With r2SCAN meta-GGA, we obtain for Pd₂Pt₃Sb₂ (C2/m, #12) a V/N of 17.9 Å³ per atom.

Calculations on BaPtGeSi2 (I4mm) with r2SCAN meta-GGA (remark: metallic, and in good metals electrons carry most of the heat) yield a K/μ of 1.66, a P-wave velocity VP of 4.60 km s⁻¹, a vt of 2.66 km s⁻¹, a Debye velocity of 2.95 km s⁻¹, a TD of 321 K and a κL,min of 0.74 W/mK.

Calculations on PbCrTeO₆ (C2, #5) with r2SCAN meta-GGA yield a hole mass 21° off [101] of 2.0 m₀, a hole effective mass along b of 6.8 m₀ and a hole effective mass mh* at 22° from [100] of 9.4 m₀.

Calculations on ErPdCu₄ (F4̄3m, #216) with WC yield a magnetic moment of 0.42 μB/atom.

With r²SCAN+rVV10, we obtain for AgGaGeSe4 (I-4) an energy above the hull (EAH) of 0.0 meV atom⁻¹, a cohesive energy Ec of 3.45 eV per atom and a theoretical density of 5.41 g/cc. As measured, AgGaGeSe4 (tetragonal, I-42d) has a density of 5.389 g/cm³ (calculated from X-ray cell).

With r²SCAN+U, we obtain for Cs₃MnO₃ (P1̄, #2) an elastic stiffness C45 of -0.6 GPa, an elastic stiffness C46 of 0.7 GPa and an elastic stiffness C56 of -7.4 GPa.

With r2SCAN meta-GGA, we obtain for SrLa₃Rh₄O₁₂ (Pm, #6) a logarithmic derivative of the magnetic moment with respect to volume of 1.80 and a bulk modulus −V(∂P/∂V) of 187 GPa.

Calculations on Hf₃PtAu₂Zn₃ (P6̄2m, #189) with r2SCAN meta-GGA yield a real part of the dielectric constant at a wavelength of 633 nm of 6.2 and an imaginary part of the dielectric function at 633 nm of 25.

With r2SCAN meta-GGA, we obtain for Y₆FeSe₂ (P6̄2m, #189) a minimum Y–Fe interatomic distance of 2.81 Å and a minimum Y–Se interatomic distance of 3.11 Å.

With r²SCAN+rVV10, we obtain for Bi₂GaO₅ (Cmc2₁, #36) a V/N of 13.9 Å³ per atom.

Calculations on CaPt5P (P4/mmm) with r2SCAN meta-GGA yield a ρλ along the worst axis of 19.8 ×10⁻¹⁶ Ω m².

With HSE06 hybrid DFT, we obtain for HfPtNiGa (P6̄m2, #187) a V/N of 15.7 Å³ per atom.